First-principles data

- PbSe2 (space group Pa-3, No. 205): DFT (PBEsol) lowest ω_opt(Γ) (< 0 if imaginary) 12.80 cm⁻¹, Tr(κL)/3 at room temperature 0.518 W/m-K, mean κ_lat of the monoisotopic crystal at room temperature 0.518 W/m-K
- Ca2BiVO6 (space group Cmc2_1, No. 36): r2SCAN meta-GGA (remark: without LO-TO splitting) highest Γ-point phonon frequency 859 cm⁻¹
- ZrTaSi (space group I4/mmm, No. 139), (001) slab, film 21.9 angstroms in thickness: DFT (PBEsol) workfunction 3.16 eV
- Sc2RuIn (space group P4/mmm), at 1.5 GPa: PET-OMat-S (machine-learned potential) lowest ω_opt(Γ) (< 0 if imaginary) 111.5 cm⁻¹
- Sr2CaSe3 (space group P-3m1, No. 164): HSE06 hybrid DFT ion-clamped dielectric constant 4.78, refractive index (RI) 2.19, n_max − n_min 0.002, below-bandgap Fresnel reflectance 0.138, electronic polarizability αe 23.0 Å³ per formula unit
- NbVCN (space group P-6m2, No. 187): PET-OMat-S (machine-learned potential) ΔHf -0.58 eV atom⁻¹
- Y5Te (space group P4/mmm, No. 123): AM05 density of states within about 0.2 eV of the Fermi energy 1.459 states/eV per atom
- ordered CuGa0.5Al0.5O2 (space group P-3m1, No. 164): DFT (PBEsol) volume 10.4 Å³/atom
- Zn4OF6 (space group P4_2/nmc, No. 137): r2SCAN meta-GGA E above hull 41 meV atom⁻¹, cohesive energy Ec 3.65 eV atom⁻¹, volumetric mass density 5.45 g/cm^3
- NbF5 (space group Pnma, No. 62): r²SCAN+rVV10 electron effective mass along b 1.6 m₀
- zinc-blende InP (space group F-43m), N on P's site next to interstitial H: HSE06 hybrid DFT total magnetic moment in charge state +1 0 μ_B, total magnetic moment in charge state 0 1 μ_B
- CaCoRhGe2 (space group I-4m2): r2SCAN meta-GGA volume 17.0 Å³/atom
- VSb3Se8 (space group R-3m): r²SCAN+rVV10 elastic tensor component C11 113 GPa, elastic tensor component C12 32.7 GPa, elastic tensor component C13 12.2 GPa, elastic tensor component C33 32.5 GPa, elastic tensor component C44 10.2 GPa, elastic tensor component C14 3.6 GPa
- TaNbAsN (space group Pc): r2SCAN meta-GGA volumetric mass density 9.201 g/cm^3, mean nearest-neighbour distance 2.161 angstrom, lattice parameter a 4.846 angstrom, lattice constant b 4.995 angstrom, lattice parameter c 6.239 angstrom, β (conventional cell) 119.9 deg
- B2 FeCo: r2SCAN meta-GGA free-carrier plasma energy without interband screening 7.14 eV, lowest plasmon excitation energy 8.83 eV, plasmonic quality factor −ε1/ε2 at 633 nm 0.05, total solar absorptance of an opaque surface 38 %, luminous transmittance T_lum for a 10 nm thin film 25 %, interband ε2 averaged over 800–2500 nm 12
- CaB2O(OH)6·2H2O (space group P-1): r²SCAN+rVV10 elastic tensor component C45 0.6 GPa, elastic tensor component C46 0.8 GPa, elastic tensor component C56 -2.2 GPa
- ZnSc2VO6 (space group P1, No. 1): r²SCAN+U elastic tensor component C44 65.9 GPa, elastic tensor component C55 60.5 GPa, elastic tensor component C66 82.9 GPa, elastic tensor component C14 -14.7 GPa, elastic tensor component C15 -8.7 GPa, elastic tensor component C16 -1.7 GPa
- LuBiO2 (space group R-3m, No. 166): r²SCAN with spin–orbit coupling (remark: The undoped crystal's own electrons and holes change the coefficient by 10 μV/K or more up to 10²¹ per cm³ at 300 K, up to 10²¹ at 600 K and up to 10²¹ at 900 K, and the second set's often at heavier doping and lower temperature too. Those values, of which some even have their sign reversed, hang on the overlap, and on giving electrons and holes the same relaxation time. r2SCAN can close a real gap. HSE06 gives these bands no gap) S (undoped, τ ∝ 1/DOS, 300 K) 4 μV/K, S (undoped, τ ∝ 1/DOS, 600 K) 7 μV/K, S (undoped, τ ∝ 1/DOS, 900 K) 10 μV/K
- ordered Mg0.25Cd0.25Zn0.5Se (space group I-42m, No. 121), at 300 kelvin: r²SCAN+rVV10 a-axis lattice thermal conductivity of a single 100 nm grain 3.7 W/m-K, intragranular κ_lat along the b axis (grain size 100 nm) 3.7 W/m-K, phonon thermal conductivity in the c direction inside one 100 nm grain 3.0 W/m-K
- Cs2NaCaCl5 (space group Cmc2_1, No. 36): HSE06 hybrid DFT calculated direct band gap 6.25 eV, calculated electronic band gap Eg with SOC included 6.20 eV
- Cu3S4 (space group Fd-3m), spin-orbit: if heavy: r²SCAN with the coupling to phonons γ (r2SCAN, with SOC correction if any) 25.18 mJ/(mol K²)
- Rh5Si2B (space group Pbam, No. 55): r2SCAN meta-GGA imaginary part of the interband dielectric function at 0.5 eV 90, imaginary part of the interband dielectric function at 0.75 eV 60, imaginary part of the interband dielectric function at 1 eV 42, imaginary part of the interband dielectric function at 1.25 eV 41, imaginary part of the interband dielectric function at 1.5 eV 33, imaginary part of the interband dielectric function at 2 eV 19
- CrVO3 (space group P1, No. 1): HSE06 hybrid DFT maximum absolute local magnetic moment on Cr (atomic-sphere integration) 2.44 μ_B, maximum absolute local magnetic moment on V (atomic-sphere integration) 1.52 μ_B
- ordered MgTe0.5Se0.5 (space group P3m1, No. 156), n-type carriers: HSE06 with spin–orbit coupling largest ratio of power factor to scattering time at room temperature 1.9 ×10¹⁰ W/(m K² s), largest ratio of power factor to scattering time at 600 K 5.2 ×10¹⁰ W/(m K² s), largest ratio of power factor to scattering time at 900 K 9.3 ×10¹⁰ W/(m K² s)
- BaPtAu4 (space group Cmmm, No. 65), at 4 GPa: HSE06 hybrid DFT lowest ω_opt(Γ) (< 0 if imaginary) 48.21 cm⁻¹
- K3Na(SO3)2 (space group P-3m1): r2SCAN meta-GGA E above hull 81 meV atom⁻¹, cohesive energy Ec 4.08 eV atom⁻¹, volumetric mass density 2.57 g/cm^3
- Hf2Ga on c-BN(110): r2SCAN meta-GGA γ_int 2.46 J/m^2
- BaZnAlGe2 (space group I-4m2, No. 119): r2SCAN meta-GGA occupation n_5p per Ba atom 6.0, occupied Ba 5p band center relative to the Fermi level -13.75 eV, occupation n_3d per Zn atom 10, occupied Zn 3d band center relative to the Fermi level -7.48 eV, occupation n_3p per Al atom 2.2, occupied Al 3p band center relative to the Fermi level -4.57 eV
- Sc4PdAg2Al (space group R-3m, No. 166): r2SCAN meta-GGA (remark: metallic, and in good metals electrons carry most of the heat) Pugh ratio (K/G) 2.60, longitudinal sound velocity 5.00 km/s, shear wave velocity 2.52 km/s, average elastic wave velocity vm 2.83 km/s, Debye temperature 314 K, glass limit of κ_lat 0.78 W/m-K
- Hf6CoCu (space group I4/mmm, No. 139): r2SCAN meta-GGA Co spin moment magnitude (with SOC) 1.50 μ_B
- double perovskite Bi2FeCrO6: r²SCAN+U μ0M 0.19 T
- V2OBr3 (space group P2_1/m, No. 11): r²SCAN+U+rVV10 E above hull 142 meV atom⁻¹, volumetric mass density 4.45 g/cm^3